crystal; space group; functional; remark; result
hexagonal Dy5Si3B; P63/mcm; r2SCAN; -; "mean Dy Bader volume 17.7 Å3; mean Si Bader volume 31.1 Å3; mean B Bader volume 18.3 Å3"
Ca3Mg4Si4; Immm; r2SCAN; metallic, and in good metals electrons carry most of the heat; "ratio of bulk modulus to shear modulus 1.26; longitudinal wave speed c_L 7.08 km/s; v_t 4.40 km/s; average speed of sound 4.85 km/s; characteristic Debye temperature Θ 517 K; glass limit of κ_lat 1.1 W/m-K"